First-principles data

compound	symmetry	method	result
Sc3SnO2	P63/mmc	HSE	unit-cell volume (Z = 2) 175.6 Å³; volume per atom 14.64 Å³
MgAl2Ge2 (magnesium aluminum germanide)	P-3m1	PET-OMat-S (machine-learned potential)	unit-cell volume (Z = 1) 101.0 Å³
Ti5Cu3Al2	P3m1	EAM (force field)	unit-cell volume 160.8 Å³; number of formula units Z 1
Sr3PtGa3Ge2 (strontium platinum gallium germanide)	P-62m	GGA-PBEsol	unit-cell volume (9 atoms) 199.0 Å³; volume per atom 22.12 Å³
L12 TaRh3	Pm-3m	GGA-PBEsol	unit-cell volume (Z = 1) 56.89 Å³
Ba-Mg-Zn compound Ba2Mg12Zn5	R-3m	r²SCAN	unit-cell volume (hexagonal axes) 1329 Å³; number of formula units Z 3
Pt2Ga2Te5 (platinum gallium telluride)	C2/m	r2SCAN+rVV10	unit-cell volume (Z = 2) 487.6 Å³; volume per atom 27.09 Å³
ZnAl2O4 spinel	-	LDA	unit-cell volume (Z = 8) 516.9 Å³
Zr2GaP (zirconium gallium phosphide)	Cmcm	GGA-PBEsol	unit-cell volume (Z = 4) 294.7 Å³
Pd-Ag compound PdAg8	I4/mmm	MACE-MPA-0 (machine-learned potential)	unit-cell volume 317.7 Å³; number of formula units Z 2
HfZr3O8 (hafnium zirconium oxide)	Pmm2	PET-OMat-S (machine-learned potential)	unit-cell volume 137.7 Å³; number of formula units Z 1
Li2AgVO3 (lithium silver vanadium oxide)	P42/mnm	PBE+U	unit-cell volume (28 atoms) 325.9 Å³
InZrS2	P63/mmc	r²SCAN	unit-cell volume (Z = 2) 189.7 Å³
NiPt4Sb4 (nickel platinum antimonide)	P63/mmc	r²SCAN	unit-cell volume (Z = 2) 347.6 Å³
NaCl-type SnSe	-	SCAN+rVV10	unit-cell volume 215.7 Å³; number of formula units Z 4
ZrNb3C2N2	P4/mmm	GGA-PBEsol	unit-cell volume (8 atoms) 88.89 Å³
C10H9NO2	P21	PET-OMAD-S+D3(BJ) (machine-learned potential)	unit-cell volume (Z = 2) 409.4 Å³
TaRuAs	F-43m	r²SCAN	unit-cell volume 208.7 Å³; number of formula units Z 4
PbGeO3	C2/m	GGA-PBEsol	unit-cell volume 275.5 Å³; number of formula units Z 4
Nb7B6C3	Cmmm	r²SCAN	unit-cell volume 337.6 Å³; number of formula units Z 2
Cs2RbK3TeS2Se3	P1	HSE	unit-cell volume (12 atoms) 478.7 Å³
Ba3MgN2O	P4/mmm	GGA-PBEsol	unit-cell volume 156.1 Å³; number of atoms in the cell 7; volume per atom 22.30 Å³
Cu2MoO5 (copper molybdenum oxide)	C2/m	r2SCAN+U+rVV10	unit-cell volume (32 atoms) 417.6 Å³
Ge7S6Se	R-3	r²SCAN	unit-cell volume (hexagonal axes, Z = 3) 869.7 Å³